DFT results

r2SCAN+rVV10 with HSE06 band edges gives I4/mmm TiAl3(101) on P-3m1 HfS2(0001) (remark: this method failed a lab check: a barrier's change between two metals on one substrate) an n-SBH of 0.232 eV and a p-SBH of 1.61 eV.